Computed values

formula  space group  theory  remark  result
AlPSiS  P3m1  HSE06+D3  -  unit-cell volume 86.12 Å³; number of atoms in the cell 4
CaMg5InGa  C2/c  rMS-RPBEl  -  unit cell volume 788.8 Å³; number of atoms in the cell 32
TaPd  P4/mmm  DFT (LDA)  -  conventional cell volume (Z = 1) 30.77 Å³
Y4BiSb2As  P2/m  r2SCAN+rVV10  -  unit cell volume 229.0 Å³; number of formula units Z 1
In2GaN3  Cm  GFN1-xTB (tight binding)  -  volume of the unit cell (24 atoms) 376.3 Å³
η-TiNi3  P63/mmc  revTPSS  -  cell volume V (16 atoms) 180.2 Å³
KIn2CSb  P4mm  DFT-PBE  -  cell volume V 146.3 Å³; number of atoms in the cell 5
Cd2ZnSe3  Imm2  SevenNet-0+D3(BJ) (machine-learned potential)  -  cell volume V (Z = 2) 318.9 Å³
Sc2GeF8  Imm2  r2SCAN+rVV10  -  volume of the unit cell 656.9 Å³; number of formula units Z 4
potassium hexabromoselenate  Fm-3m  SevenNet-l3i5 (machine-learned potential)  -  volume of the conventional unit cell (36 atoms) 1224 Å³; volume per atom 34.00 Å³
Gd2Pd6In  P-3m1  DFT-r2SCAN  -  unit-cell volume (Z = 1) 170.8 Å³
Hf6Ni16Si7  Fm-3m  DFT-PBE  -  unit cell volume (116 atoms) 1480 Å³; volume per atom 12.76 Å³
Zr3TiC2Sn2  P3m1  DFT-PBEsol  -  unit cell volume 134.6 Å³; number of atoms in the cell 8; volume per atom 16.82 Å³
InGeS3  P-31m  rVV10  -  unit-cell volume (10 atoms) 231.8 Å³
KPtS6I  P-31c  PET-OMat-S (machine-learned potential)  -  unit cell volume 512.2 Å³; number of formula units Z 2
K2MgZn2Se4  C2/m  r2SCAN+rVV10  -  cell volume V 442.4 Å³; number of formula units Z 2; volume per atom 24.58 Å³
HgScAu2Si2  Amm2  HSE03  -  unit cell volume 221.0 Å³; number of atoms in the cell 12
SnGeSc4Te8  C222  DFT-PBEsol  doubtful: it relaxed to a cell whose proportions differ from the given one's by over 8%  unit-cell volume (28 atoms) 809.9 Å³; volume per atom 28.93 Å³
CsTl2AcCl6  R3  r2SCAN+rVV10  -  conventional cell volume (hexagonal axes) 1096 Å³; number of formula units Z 3
FeCo8  I4/mmm  SevenNet-l3i5 (machine-learned potential)  -  unit cell volume 198.1 Å³; number of formula units Z 2; volume per atom 11.01 Å³
RbPCl4  C2/m  r2SCAN+rVV10  -  volume of the conventional unit cell (24 atoms) 761.5 Å³
WRuAg2  Cmcm  PET-MAD-S 1.6 (machine-learned potential)  -  unit cell volume (16 atoms) 259.1 Å³
HfCo2PdSi4  Pm  DFT-PBE  -  volume of the conventional unit cell 112.0 Å³; number of formula units Z 1
antiperovskite Mn3CuN  Pm-3m  DFT-PBEsol  not the ground state  unit cell volume (5 atoms) 51.27 Å³